praseodymium(III) arsenate (space group I4₁/a), holes in the valence band | r2SCAN+SOC (remark: The holes are so heavy that they may hop rather than move in bands, which the calculation assumes) | Seebeck coefficient at 900 K (doping 1e+18 per cm³) 902 μV/K | Seebeck coefficient at 900 K (doping 1e+19 per cm³) 704 μV/K | Seebeck coefficient at 900 K (doping 1e+20 per cm³) 506 μV/K | Seebeck coefficient at 900 K (doping 1e+21 per cm³) 308 μV/K
orthorhombic sodium tantalum oxide (space group Pnma), holes in the valence band | r2SCAN+SOC | Seebeck coefficient at 900 K (doping 1e+18 per cm³) 911 μV/K | Seebeck coefficient at 900 K (doping 1e+19 per cm³) 713 μV/K | Seebeck coefficient at 900 K (doping 1e+20 per cm³) 514 μV/K | Seebeck coefficient at 900 K (doping 1e+21 per cm³) 315 μV/K
ZnSnSbP (space group Cc), holes in the valence band | r2SCAN+SOC (remark: The undoped crystal's own electrons and holes change the coefficient by 10 μV/K or more up to 10¹⁸ per cm³ at 600 K and up to 10¹⁹ at 900 K, and the second set's often at heavier doping and lower temperature too. Those values hang on the gap, and on giving electrons and holes the same relaxation time. r2SCAN usually makes a gap too narrow. HSE06 gives these bands a gap of 0.91 eV) | Seebeck coefficient at 900 K (doping 1e+18 per cm³) 63 μV/K | Seebeck coefficient at 900 K (doping 1e+19 per cm³) 350 μV/K | Seebeck coefficient at 900 K (doping 1e+20 per cm³) 203 μV/K | Seebeck coefficient at 900 K (doping 1e+21 per cm³) 94 μV/K
thallium trifluoride (space group Pnma), electron carriers | HSE06+SOC | Seebeck coefficient at 900 K (doping 1e+18 per cm³) -495 μV/K | Seebeck coefficient at 900 K (doping 1e+19 per cm³) -300 μV/K | Seebeck coefficient at 900 K (doping 1e+20 per cm³) -126 μV/K
Sr2CaO3 (space group Fddd), electrons | r2SCAN+SOC | Seebeck coefficient at 900 K (doping 1e+18 per cm³) -662 μV/K | Seebeck coefficient at 900 K (doping 1e+19 per cm³) -464 μV/K | Seebeck coefficient at 900 K (doping 1e+20 per cm³) -270 μV/K | Seebeck coefficient at 900 K (doping 1e+21 per cm³) -98 μV/K
strontium orthoarsenate (space group R3̄m), holes in the valence band | HSE06+SOC | Seebeck coefficient at 900 K (doping 1e+18 per cm³) 858 μV/K | Seebeck coefficient at 900 K (doping 1e+19 per cm³) 659 μV/K | Seebeck coefficient at 900 K (doping 1e+20 per cm³) 461 μV/K | Seebeck coefficient at 900 K (doping 1e+21 per cm³) 265 μV/K
PtAsP (space group P2₁3), holes in the valence band | r2SCAN+SOC (remark: The undoped crystal's own electrons and holes change the coefficient by 10 μV/K or more up to 10¹⁸ per cm³ at 900 K, and the second set's often at heavier doping and lower temperature too. Those values hang on the gap, and on giving electrons and holes the same relaxation time. r2SCAN usually makes a gap too narrow. HSE06 gives these bands a gap of 1.10 eV) | Seebeck coefficient at 900 K (doping 1e+18 per cm³) 397 μV/K | Seebeck coefficient at 900 K (doping 1e+19 per cm³) 471 μV/K | Seebeck coefficient at 900 K (doping 1e+20 per cm³) 284 μV/K | Seebeck coefficient at 900 K (doping 1e+21 per cm³) 115 μV/K
Cu₂CdGeTeSe₃ (space group Cm), holes in the valence band | r2SCAN+SOC (remark: The undoped crystal's own electrons and holes change the coefficient by 10 μV/K or more up to 10¹⁸ per cm³ at 300 K, up to 10¹⁹ at 600 K and up to 10²⁰ at 900 K, and the second set's often at heavier doping and lower temperature too. Those values, of which some even have their sign reversed, hang on the gap, and on giving electrons and holes the same relaxation time. r2SCAN usually makes a gap too narrow. HSE06 gives these bands a gap of 0.72 eV) | Seebeck coefficient at 900 K (doping 1e+18 per cm³) -86 μV/K | Seebeck coefficient at 900 K (doping 1e+19 per cm³) -11 μV/K | Seebeck coefficient at 900 K (doping 1e+20 per cm³) 253 μV/K | Seebeck coefficient at 900 K (doping 1e+21 per cm³) 144 μV/K
Cu₂ZnSiTe₂Se₂ (space group Fmm2), electron carriers | HSE06+SOC | Seebeck coefficient at 900 K (doping 1e+18 per cm³) -473 μV/K | Seebeck coefficient at 900 K (doping 1e+19 per cm³) -303 μV/K | Seebeck coefficient at 900 K (doping 1e+20 per cm³) -142 μV/K
K₂LiVO₄ (space group C2/m), holes in the valence band | r2SCAN+SOC (remark: The holes are so heavy that they may hop rather than move in bands, which the calculation assumes) | Seebeck coefficient at 900 K (doping 1e+18 per cm³) 902 μV/K | Seebeck coefficient at 900 K (doping 1e+19 per cm³) 703 μV/K | Seebeck coefficient at 900 K (doping 1e+20 per cm³) 505 μV/K | Seebeck coefficient at 900 K (doping 1e+21 per cm³) 308 μV/K
Mg₁₄CdZnO₁₆ (space group Pmmm), electron carriers | HSE06+SOC | Seebeck coefficient at 900 K (doping 1e+18 per cm³) -502 μV/K | Seebeck coefficient at 900 K (doping 1e+19 per cm³) -306 μV/K | Seebeck coefficient at 900 K (doping 1e+20 per cm³) -131 μV/K
Mg₂CdSe₃ (space group Cc), electron carriers | HSE06+SOC | Seebeck coefficient at 900 K (doping 1e+18 per cm³) -426 μV/K | Seebeck coefficient at 900 K (doping 1e+19 per cm³) -234 μV/K | Seebeck coefficient at 900 K (doping 1e+20 per cm³) -84 μV/K
BiOS (space group I4/mmm), holes in the valence band | r2SCAN+SOC (remark: The undoped crystal's own electrons and holes change the coefficient by 10 μV/K or more up to 10¹⁹ per cm³ at 600 K and up to 10²⁰ at 900 K, and the second set's often at heavier doping and lower temperature too. Those values hang on the gap, and on giving electrons and holes the same relaxation time. r2SCAN usually makes a gap too narrow. HSE06 gives these bands a gap of 0.92 eV) | Seebeck coefficient at 900 K (doping 1e+18 per cm³) 0 μV/K | Seebeck coefficient at 900 K (doping 1e+19 per cm³) 183 μV/K | Seebeck coefficient at 900 K (doping 1e+20 per cm³) 362 μV/K | Seebeck coefficient at 900 K (doping 1e+21 per cm³) 180 μV/K
zinc(II) oxide (space group P6₃mc), electron carriers | HSE06+SOC | Seebeck coefficient at 900 K (doping 1e+18 per cm³) -459 μV/K | Seebeck coefficient at 900 K (doping 1e+19 per cm³) -265 μV/K | Seebeck coefficient at 900 K (doping 1e+20 per cm³) -103 μV/K
SrCaMgAsP (space group Cmc2₁), holes in the valence band | HSE06+SOC | Seebeck coefficient at 900 K (doping 1e+18 per cm³) 641 μV/K | Seebeck coefficient at 900 K (doping 1e+19 per cm³) 444 μV/K | Seebeck coefficient at 900 K (doping 1e+20 per cm³) 257 μV/K | Seebeck coefficient at 900 K (doping 1e+21 per cm³) 113 μV/K
molybdomenite (lead selenite), holes in the valence band | HSE06+SOC | Seebeck coefficient at 900 K (doping 1e+18 per cm³) 717 μV/K | Seebeck coefficient at 900 K (doping 1e+19 per cm³) 519 μV/K | Seebeck coefficient at 900 K (doping 1e+20 per cm³) 322 μV/K | Seebeck coefficient at 900 K (doping 1e+21 per cm³) 138 μV/K
rock-salt barium telluride, holes in the valence band | r2SCAN+SOC | Seebeck coefficient at 900 K (doping 1e+18 per cm³) 660 μV/K | Seebeck coefficient at 900 K (doping 1e+19 per cm³) 462 μV/K | Seebeck coefficient at 900 K (doping 1e+20 per cm³) 272 μV/K | Seebeck coefficient at 900 K (doping 1e+21 per cm³) 129 μV/K
Ag₆Te₂Se (space group C2/m), electron carriers | HSE06+SOC | Seebeck coefficient at 900 K (doping 1e+18 per cm³) -54 μV/K | Seebeck coefficient at 900 K (doping 1e+19 per cm³) -90 μV/K | Seebeck coefficient at 900 K (doping 1e+20 per cm³) -78 μV/K
Sr3Co(CN)3 (space group P63/m), holes | HSE06+SOC | Seebeck coefficient at 900 K (doping 1e+18 per cm³) 815 μV/K | Seebeck coefficient at 900 K (doping 1e+19 per cm³) 618 μV/K | Seebeck coefficient at 900 K (doping 1e+20 per cm³) 420 μV/K | Seebeck coefficient at 900 K (doping 1e+21 per cm³) 217 μV/K
LiDyGe (space group P-62m), holes | r2SCAN+SOC (remark: The undoped crystal's own electrons and holes change the coefficient by 10 μV/K or more up to 10²⁰ per cm³ at 300 K, up to 10²⁰ at 600 K and up to 10²¹ at 900 K, and the second set's often at heavier doping and lower temperature too. Those values, of which some even have their sign reversed, hang on the overlap, and on giving electrons and holes the same relaxation time. r2SCAN can close a real gap. In the DFT code and without spin-orbit coupling, HSE06 gives these bands no gap) | Seebeck coefficient at 900 K (doping 1e+18 per cm³) -27 μV/K | Seebeck coefficient at 900 K (doping 1e+19 per cm³) -25 μV/K | Seebeck coefficient at 900 K (doping 1e+20 per cm³) 3 μV/K | Seebeck coefficient at 900 K (doping 1e+21 per cm³) 94 μV/K
La₆MoO₁₂ (space group R3̄), electron carriers | r2SCAN+SOC (remark: The electrons are so heavy that they may hop rather than move in bands, which the calculation assumes) | Seebeck coefficient at 900 K (doping 1e+18 per cm³) -804 μV/K | Seebeck coefficient at 900 K (doping 1e+19 per cm³) -606 μV/K | Seebeck coefficient at 900 K (doping 1e+20 per cm³) -407 μV/K | Seebeck coefficient at 900 K (doping 1e+21 per cm³) -205 μV/K
BiGaRh2S6 (space group P21/m), electrons | r2SCAN+SOC (remark: The undoped crystal's own electrons and holes change the coefficient by 10 μV/K or more up to 10¹⁸ per cm³ at 600 K and up to 10¹⁹ at 900 K, and the second set's often at heavier doping and lower temperature too. Those values hang on the gap, and on giving electrons and holes the same relaxation time. r2SCAN usually makes a gap too narrow. HSE06 gives these bands a gap of 1.55 eV) | Seebeck coefficient at 900 K (doping 1e+18 per cm³) -158 μV/K | Seebeck coefficient at 900 K (doping 1e+19 per cm³) -459 μV/K | Seebeck coefficient at 900 K (doping 1e+20 per cm³) -322 μV/K | Seebeck coefficient at 900 K (doping 1e+21 per cm³) -134 μV/K
Ag₂CdGeTe₃Se (space group Cm), holes in the valence band | r2SCAN+SOC (remark: The undoped crystal's own electrons and holes change the coefficient by 10 μV/K or more up to 10¹⁸ per cm³ at 300 K, up to 10¹⁹ at 600 K and up to 10²⁰ at 900 K, and the second set's often at heavier doping and lower temperature too. Those values, of which some even have their sign reversed, hang on the gap, and on giving electrons and holes the same relaxation time. r2SCAN usually makes a gap too narrow. HSE06 gives these bands a gap of 0.50 eV) | Seebeck coefficient at 900 K (doping 1e+18 per cm³) -72 μV/K | Seebeck coefficient at 900 K (doping 1e+19 per cm³) 19 μV/K | Seebeck coefficient at 900 K (doping 1e+20 per cm³) 243 μV/K | Seebeck coefficient at 900 K (doping 1e+21 per cm³) 126 μV/K
BaLa₂O₄ (space group Cmcm), holes in the valence band | r2SCAN+SOC | Seebeck coefficient at 900 K (doping 1e+18 per cm³) 818 μV/K | Seebeck coefficient at 900 K (doping 1e+19 per cm³) 619 μV/K | Seebeck coefficient at 900 K (doping 1e+20 per cm³) 421 μV/K | Seebeck coefficient at 900 K (doping 1e+21 per cm³) 222 μV/K